Simulation summary

Sc<sub>2</sub>GeSe in R-3m, #166, sheared by +1.12% between the [0001] and [1-100] axes by SevenNet-l3i5 (machine-learned potential) -> lowest zone-center optical phonon frequency (negative if imaginary) 106.7 cm^-1
Pb<sub>4</sub>GeS<sub>4</sub>Se in R3m, #160 by SevenNet-l3i5 (machine-learned potential) -> lowest zone-center optical phonon frequency (negative if imaginary) -58.57 cm^-1
TiMo2Ni9 in Fmmm by EAM (force field) -> lowest zone-center optical phonon frequency (negative if imaginary) -72.55 cm^-1
Mg<sub>2</sub>AgSb in Fm-3m, #225 by PET-MAD-S 1.6+D3(BJ) (machine-learned potential) -> lowest zone-center optical phonon frequency (negative if imaginary) 57.18 cm^-1
Bi<sub>3</sub>AsSe<sub>6</sub> in R3m, #160 by SevenNet-0+D3(BJ) (machine-learned potential) -> lowest zone-center optical phonon frequency (negative if imaginary) -46.01 cm^-1
Pt<sub>2</sub>NiCuAl<sub>2</sub> in R3m, #160 by DFT-HSE06 -> lowest zone-center optical phonon frequency (negative if imaginary) 70.73 cm^-1
MgCuTe<sub>2</sub> in Amm2, #38 by DFT-PBEsol -> lowest zone-center optical phonon frequency (negative if imaginary) 64.13 cm^-1, electron-phonon coupling parameter 0.541, electronic mean free path at T = 300 K 4.022 nm
PdTlSe in C2/m, #12 by DFT-PBEsol (remark: doubtful: it relaxed to a cell whose proportions differ from the given one's by over 8%) -> lowest zone-center optical phonon frequency (negative if imaginary) 40.86 cm^-1
rhombohedral ZIS, (0001) biaxial strain, ε<sub>∥</sub> = +1.5%, ε<sub>⊥</sub> = 0 by HSE06+D3 -> lowest zone-center optical phonon frequency (negative if imaginary) 35.84 cm^-1
Ba<sub>2</sub>PdSe in R-3m, #166 by DFT-PBEsol -> lowest zone-center optical phonon frequency (negative if imaginary) 67.45 cm^-1
BeZnTe<sub>2</sub> in P3m1, #156 by DFT-PBEsol -> lowest zone-center optical phonon frequency (negative if imaginary) 50.80 cm^-1, average high-frequency dielectric constant 8.068, average κ<sub>L</sub> at 300 K 20.98 W m-1 K-1, 300 K lattice thermal conductivity (LTC) transverse to the c axis 22.85 W m-1 K-1, κ<sub>L</sub>,c(300 K) 17.24 W m-1 K-1, average κ<sub>L</sub> at 300 K (isotopically pure) 22.97 W m-1 K-1
Zr8Si3Ge in P422 by PET-OMat-S (machine-learned potential) -> lowest zone-center optical phonon frequency (negative if imaginary) 127.3 cm^-1
Zr<sub>2</sub>Fe<sub>2</sub>Al in Immm, #71, [100] axis strained uniaxially by +1.5% by HSE12 -> lowest zone-center optical phonon frequency (negative if imaginary) 149.3 cm^-1
ZnSc<sub>2</sub>GeN<sub>4</sub> in I-4, #82 by DFT-HSE06 -> lowest zone-center optical phonon frequency (negative if imaginary) 181.4 cm^-1
CdZn<sub>3</sub>Se<sub>4</sub> in R3m, #160, +1.2% biaxial strain parallel to (11-20) by DFT-r2SCAN -> lowest zone-center optical phonon frequency (negative if imaginary) 34.56 cm^-1
Mg<sub>2</sub>ScSn in P4/mmm, #123 by DFT (LDA) -> lowest zone-center optical phonon frequency (negative if imaginary) 151.3 cm^-1